Simulation summary

Compound & Space group & System & Method & Remark & Result & lab value \\
\hline
Zn2Mg3S3Se2 & R3m & -0.75% uniaxial strain along [1-100] & r²SCAN & - & lowest optical phonon at the zone centre (negative if imaginary) 34.62 cm⁻¹ & - \\
AuRb2CsF4 & Imm2 & - & PBEsol & - & lowest optical phonon at the zone centre (negative if imaginary) -178.6 cm⁻¹ & - \\
SnZnP2 & R3m & - & r²SCAN & - & lowest optical phonon at the zone centre (negative if imaginary) 63.67 cm⁻¹ & - \\
Sr2SiO4 & I4/mmm & - & SevenNet-l3i5 (machine-learned potential) & - & lowest optical phonon at the zone centre (negative if imaginary) 136.1 cm⁻¹ & - \\
PtSnS3Se & Cm & - & r²SCAN+rVV10 & - & lowest optical phonon at the zone centre (negative if imaginary) 93.37 cm⁻¹ & - \\
Zn2Sn2AsBiSb2 & C2 & - & PET-MAD-S 1.6 (machine-learned potential) & - & lowest optical phonon at the zone centre (negative if imaginary) 53.50 cm⁻¹ & - \\
Pb5SSe3Te & I4mm & -2.25% uniaxial strain along [001], other dimensions held & PBEsol & - & lowest optical phonon at the zone centre (negative if imaginary) -35.46 cm⁻¹ & - \\
Ga5As4P & Imm2 & - & PBEsol & - & lowest optical phonon at the zone centre (negative if imaginary) 63.82 cm⁻¹ & - \\
β-TiAl2O5 & - & +1.5% biaxial strain in the (100) plane, other dimensions held & PBEsol & - & lowest optical phonon at the zone centre (negative if imaginary) 143.5 cm⁻¹; mean electronic relative permittivity 4.178; long-wavelength refractive index (mean over directions) 2.044 & unstrained TiAl2O5 (orthorhombic, Cmcm): refractive index 2.04 (at 589 nm, greatest principal value) \\
MgPd2Cd3 & P6/mmm & - & PBEsol & - & lowest optical phonon at the zone centre (negative if imaginary) -47.45 cm⁻¹ & - \\
Ni5Pd & Cmmm & - & PBEsol & - & lowest optical phonon at the zone centre (negative if imaginary) 158.7 cm⁻¹ & - \\
ZnNa2SiSe4 & I-4 & - & r²SCAN & - & lowest optical phonon at the zone centre (negative if imaginary) 53.45 cm⁻¹; mean electronic relative permittivity 4.754; long-wavelength refractive index (mean over directions) 2.180; birefringence (extraordinary less ordinary index) -0.004 & - \\
FeZrBa2O6 & Fm-3m & - & r²SCAN & - & lowest optical phonon at the zone centre (negative if imaginary) 125.3 cm⁻¹ & - \\
AlSrB2O6 & R-3 & - & r²SCAN & - & lowest optical phonon at the zone centre (negative if imaginary) 100.2 cm⁻¹ & - \\
Li2YAlO4 & I-42m & - & PBEsol & - & lowest optical phonon at the zone centre (negative if imaginary) 195.2 cm⁻¹; mean electronic relative permittivity 3.696; long-wavelength refractive index (mean over directions) 1.923; birefringence (extraordinary less ordinary index) 0.009 & - \\
SiO2 & C2 & -2.4% biaxial strain in the (010) plane & LDA & - & lowest optical phonon at the zone centre (negative if imaginary) 35.75 cm⁻¹ & - \\
HgPdTl2F6 & C2/m & - & PBEsol & - & lowest optical phonon at the zone centre (negative if imaginary) 20.01 cm⁻¹; mean electronic relative permittivity 4.278; long-wavelength refractive index (mean over directions) 2.068 & - \\
InSc2C & R3m & - & PET-OMAD-S (machine-learned potential) & - & lowest optical phonon at the zone centre (negative if imaginary) 71.98 cm⁻¹ & - \\
Sn2Ge5C & Cmm2 & +1.6% biaxial strain in the (100) plane, other dimensions held & PBEsol & - & lowest optical phonon at the zone centre (negative if imaginary) 58.78 cm⁻¹ & - \\
Ruddlesden-Popper ZrBa2O4 & - & +6.75% shear strain between [110] and [001] & PBEsol & - & lowest optical phonon at the zone centre (negative if imaginary) 76.76 cm⁻¹ & - \\
Sn4HgSeTe4 & I4mm & - & PBEsol & doubtful: the cells may differ in a second way, such as a distortion that only some of them made, so their differences needn't come from the stated change & lowest optical phonon at the zone centre (negative if imaginary) -32.34 cm⁻¹ & - \\
Sn2ZnMgO6 & R3 & - & HSE06 & - & lowest optical phonon at the zone centre (negative if imaginary) 126.5 cm⁻¹ & - \\
Mg2Al2Te4Se & P-3m1 & -1% uniaxial strain along [1-100] & PET-OMAD-S+D3(BJ) (machine-learned potential) & - & lowest optical phonon at the zone centre (negative if imaginary) 29.23 cm⁻¹ & - \\
In4GaP2Sb3 & R3m & - & r²SCAN & - & lowest optical phonon at the zone centre (negative if imaginary) 28.42 cm⁻¹ & - \\
TiCd2Se2S2 & Fmm2 & on the lattice of Cd2SnSe2S2 & r²SCAN & - & lowest optical phonon at the zone centre (negative if imaginary) 43.61 cm⁻¹; mean electronic relative permittivity 6.080; long-wavelength refractive index (mean over directions) 2.466 & - \\
TeI3 & Cm & - & PET-MAD-S 1.6+D3(BJ) (machine-learned potential) & - & lowest optical phonon at the zone centre (negative if imaginary) 20.66 cm⁻¹ & - \\
GaTlLi2Te4 & I-4 & +2% uniaxial strain along [001] & PBEsol & - & lowest optical phonon at the zone centre (negative if imaginary) 34.84 cm⁻¹ & - \\
AuMgSr2 & Amm2 & - & PET-OMat-S (machine-learned potential) & - & lowest optical phonon at the zone centre (negative if imaginary) 53.12 cm⁻¹ & - \\
Pb3SSe2 & C2/c & - & PET-OMAD-S (machine-learned potential) & - & lowest optical phonon at the zone centre (negative if imaginary) 33.18 cm⁻¹ & - \\
SnPbLa2O6 & R-3 & - & r²SCAN & - & lowest optical phonon at the zone centre (negative if imaginary) 81.49 cm⁻¹ & - \\
Ni2Nb2Y & I4/mmm & - & r²SCAN & - & lowest optical phonon at the zone centre (negative if imaginary) -108.8 cm⁻¹ & - \\
B3N2As & I-4m2 & at 5 GPa & r²SCAN & - & lowest optical phonon at the zone centre (negative if imaginary) 274.9 cm⁻¹; mean lattice thermal conductivity at 300 K 124.7 W/(m K); lattice thermal conductivity across the c axis at 300 K 148.8 W/(m K); mean lattice thermal conductivity at 300 K with a single isotope of each element 130.1 W/(m K) & - \\